r2SCAN meta-GGA predicts that copper niobium molybdenum oxide (CuNbMoO6) (P21) has a unit cell volume of 208.1 Å³ and a number of atoms in the cell of 18.

r2SCAN+D3(BJ)-ATM predicts that intermetallic YGa (Cmcm) has a unit cell volume (Z = 4) of 189.1 Å³ and a volume per atom of 23.64 Å³.

r2SCAN meta-GGA predicts that ScTiSb (P4/nmm) has a unit cell volume (6 atoms) of 125.9 Å³ and a volume per atom of 20.98 Å³.

HSE06+D3 predicts that Cu2MgSiSe2S2 (Pmn21) has a unit cell volume of 313.9 Å³ and a number of atoms in the cell of 16.

WC predicts that Cs4PF (Pmn21) has a unit cell volume (12 atoms) of 509.1 Å³.

BEEF-vdW predicts that aragonite-type PbCO3 has a unit cell volume of 288.4 Å³, a number of formula units Z of 4 and a volume per atom of 14.42 Å³.

HSE06+D3(BJ) gives TaMo3S7Se (P3m1) a unit cell volume of 207.6 Å³ and a number of formula units Z of 1.

r2SCANh predicts that silver cadmium aluminum telluride (AgCdAlTe3) (Cm) has a unit cell volume of 385.6 Å³, a number of formula units Z of 2 and a volume per atom of 32.13 Å³.

DFT (PBE) predicts that intermetallic YMnFe2Al9 (C2/m) has a unit cell volume of 396.0 Å³, a number of formula units Z of 2 and a volume per atom of 15.23 Å³.

DFT (PBEsol) predicts that MgZn4Cd3S2Se2Te4 (P1) has a unit cell volume of 426.0 Å³, a number of formula units Z of 1 and a volume per atom of 26.63 Å³.

DFT (PBE) gives yttrium scandium aluminum oxide (Y2ScAlO6) (P4/mmm) a unit cell volume of 115.9 Å³ and a number of atoms in the cell of 10.

PET-OMat-S (machine-learned potential) gives MgSiN2 (R3m) a unit cell volume (hexagonal axes, 12 atoms) of 132.9 Å³.

r2SCAN-L gives Pt5Sn (C2/m) a unit cell volume (12 atoms) of 196.5 Å³.

r2SCAN meta-GGA predicts that MgPd5AlGa (Fmm2) has a unit cell volume (Z = 4) of 473.3 Å³ and a volume per atom of 14.79 Å³.

r2SCAN+SOC gives Hf3ZrC2N2 (P4/mmm) a unit cell volume of 97.20 Å³ and a number of formula units Z of 1.

r2SCAN meta-GGA gives GdO(OH) (P21/m) a unit cell volume of 92.80 Å³, a number of atoms in the cell of 8 and a volume per atom of 11.60 Å³.

r2SCAN meta-GGA predicts that potassium thallium iodide (KTlI2) (I41/amd) has a unit cell volume of 707.4 Å³ and a number of atoms in the cell of 16.

r2SCAN meta-GGA gives Ca3IrZn (P21/c) a unit cell volume (20 atoms) of 523.4 Å³.

PET-OMAD-S (machine-learned potential) gives rubidium lead iridium hydride (RbPbIrH6) (P3m1) a unit cell volume of 131.7 Å³, a number of atoms in the cell of 9 and a volume per atom of 14.63 Å³.

B3LYP gives YAuGe (P63mc) a unit cell volume of 131.0 Å³ and a number of atoms in the cell of 6.

DFT (PBE) predicts that zirconium titanium oxide (ZrTiO4) (Pmn21) has a unit cell volume of 231.0 Å³ and a number of atoms in the cell of 12.

PET-OMat-S (machine-learned potential) gives CdN6 (C2) a unit cell volume (28 atoms) of 453.8 Å³.

r2SCAN+D3(BJ)-ATM+SOC gives Kr (R-3m) a unit cell volume (hexagonal axes, 9 atoms) of 419.8 Å³ and a volume per atom of 46.64 Å³.

MACE-MPA-0 (machine-learned potential) predicts that tantalum selenide (Ta3Se4) (C2/m) has a unit cell volume of 278.3 Å³ and a number of atoms in the cell of 14.

r2SCAN meta-GGA gives intermetallic Pt6Ni5Zn (Immm) (remark: doubtful) a unit cell volume of 319.2 Å³, a number of formula units Z of 2 and a volume per atom of 13.30 Å³.

r2SCAN meta-GGA predicts that hafnium aluminum nitride (Hf2AlN) (C2/m) has a unit cell volume (8 atoms) of 125.5 Å³.

r2SCAN meta-GGA predicts that strontium scandium hafnium nitride (SrSc8Hf9N18) (P-31m) has a unit cell volume of 423.7 Å³ and a number of atoms in the cell of 36.

r2SCAN meta-GGA gives In5P2As2Sb (I-4m2) a unit cell volume (20 atoms) of 572.0 Å³ and a volume per atom of 28.60 Å³.

DFT-LDA gives P (P42/mnm) a unit cell volume of 64.05 Å³ and a number of atoms in the cell of 4.

DFT (PBE) gives lanthanum nickel phosphide (LaNi2P2) (I4/mmm) a unit cell volume of 155.1 Å³ and a number of formula units Z of 2.

r2SCAN meta-GGA gives vanadium gallium nitride (V6Ga2N) (I4/mmm) a unit cell volume of 229.0 Å³ and a number of formula units Z of 2.

PBEsol+D3(BJ) predicts that barium calcium antimonide (BaCaSb) (P4/nmm) has a unit cell volume of 201.7 Å³ and a number of formula units Z of 2.